Calculated properties

| Crystal | Space group | Case | Method | Remark | Result | experiment |
|---|---|---|---|---|---|---|
| Ca₂Si₉B₃₆C | Cm | - | DFT (r2SCAN) | - | nearest neighbours (B–C) 1.64 Å; nearest neighbours (B–B) 1.69 Å; nearest neighbours (Si–C) 1.81 Å; nearest neighbours (Si–B) 1.97 Å; nearest neighbours (Si–Si) 2.35 Å; nearest neighbours (Ca–B) 2.76 Å | - |
| amorphous Zr55Nb25Al20 oxide | - | - | r2SCAN+rVV10 | a learned potential made the glass | harmonic heat capacity (100 K) 0.183 J/(g K); harmonic heat capacity (150 K) 0.293 J/(g K); harmonic heat capacity (200 K) 0.381 J/(g K); harmonic heat capacity (250 K) 0.447 J/(g K); harmonic heat capacity (300 K) 0.496 J/(g K); harmonic heat capacity (400 K) 0.560 J/(g K) | - |
| Al₃BC (10-10) | P6₃/mmc | - | DFT (r2SCAN) | - | surface ionization energy 3.9 eV | - |
| GaV₂N | R3m | - | DFT (r2SCAN) | - | interband ε2 (3 eV) 16; interband ε2 (5 eV) 16 | - |
| B19 IrW | - | - | DFT (r2SCAN) | - | electrons per atom (filled shells, W 5d) 4.9; band centre from the Fermi level (filled shells, W 5d) -3.00 eV; electrons per atom (filled shells, Ir 5d) 7.8; band centre from the Fermi level (filled shells, Ir 5d) -3.61 eV | - |
| IrGe4 | P3121 | +1% uniaxial strain along [11-20] | DFT (r2SCAN) | - | volume 18 Å³ per atom | - |
| Ru₅Y₂GeB₂ | P4/mbm | - | DFT (r2SCAN) | - | interband ε2 (3 eV) 15; interband ε2 (5 eV) 11 | - |
| Sr3Mg3Sn8 | Immm | 119Sn Mössbauer spectrum | DFT (r2SCAN) | - | mean isomer shift against CaSnO3 or SnO2 2.36 mm/s | - |
| W₂ZrO₈ | C2/m | - | DFT (r2SCAN) | - | shear modulus 24 GPa; Young's modulus 51 GPa | - |
| Cs2Cu2CrS4 | P42/mcm | - | DFT (r2SCAN) | - | mean Bader charge (Cs) 0.80 e; mean Bader charge (Cu) 0.53 e; mean Bader charge (Cr) 1.31 e; mean Bader charge (S) -0.99 e | - |
| GaZn₃B₆PO₁₂ | R3m | - | DFT (r2SCAN) | - | mean phonon frequency (Zn) 189 cm-1; mean phonon frequency (Ga) 224 cm-1; mean phonon frequency (B) 832 cm-1; mean phonon frequency (P) 354 cm-1; mean phonon frequency (O) 590 cm-1 | - |
| BaCu2Al | R-3m | - | DFT (PBEsol) | - | volume 22 Å³ per atom | - |
| Ga₃FeSr | Pm-3m | - | DFT (r2SCAN) | - | shear modulus 35.4 GPa; Young's modulus 90.1 GPa; Poisson ratio 0.27; density 5.81 g/cm³; hydrostatic bulk modulus 66.5 GPa; universal anisotropy index 4.0 | - |
| C8H5BrO4 | P-1 | - | hybrid DFT (HSE06) | - | theoretical least direct gap 4.13 eV; theoretical band gap with spin-orbit coupling 4.03 eV | - |
| Bi₂Ca₂Se₅ | P-3m1 | - | r2SCAN shifted to the HSE06 gap + spin-orbit coupling | - | theoretical onset above band gap 0.09 eV; onset of direct absorption at 10 per μm 1.67 eV; direct absorption at 589 nm 17 per μm; efficiency of an ideal solar cell 0.5 μm thick by direct absorption 22.5 % | - |
| Ti₅NbC₆ (010) | C2/m | 4.6-Å-thick slab | DFT (PBEsol) | - | work function 4.0 eV | - |
| NiAs-type BeSe | - | - | rev-vdW-DF2 | - | theoretical smallest direct gap 2.531 eV | BeSe (zincblende, F-43m): smallest direct gap = 5.5 eV (direct gap at zone centre) |
| SrHfO3 | Cmcm | - | DFT (PBEsol) | - | lowest optical phonon at the zone centre (negative if imaginary) -79.14 cm⁻¹; mean electronic relative permittivity 4.479; long-wavelength refractive index (mean over directions) 2.116 | - |
| Mg₅S₂Te₃ | I-4m2 | +3.6% shear deformation between [110] and [001] | DFT (LDA) | - | energy relative to the unstrained cell 2.065 meV/atom; shear stress 0.656 GPa | - |
| Ni₆CoV₂ | Fmmm | - | DFT (r2SCAN) | - | quadrupole coupling size (Co) 14.7 MHz; highest NQR line (Co) 3.13 MHz | - |
| SrY2O4 | Pnma | - | r2SCAN with independent particles and HSE06's gap, where absorption reaches 1 per μm | 0.65 eV above the gap | photon energy at which absorption reaches 1 per μm 5.99 eV | - |
| MgSiO₃ ilmenite | - | Cl-on-O substitution, at the allowed chemical potentials that minimize its formation energy | r2SCAN with HSE06 band edges | further charges may be stable | formation energy with Fermi level in mid gap 3.51 eV | - |
| NbTi₂C | R-3m | - | DFT (r2SCAN) | - | field gradient Vzz (Ti) -0.31 ×10²¹ V/m²; field gradient's asymmetry (Ti) 0.00; quadrupole coupling size (Ti) 1.82 MHz; highest NQR line (Ti) 0.391 MHz; field gradient Vzz (Nb) 1.99 ×10²¹ V/m²; field gradient's asymmetry (Nb) 0.00 | - |
| NpHBr₂ | P6₃/mmc | - | hybrid DFT (HSE06) | - | theoretical band gap 3.3 eV | - |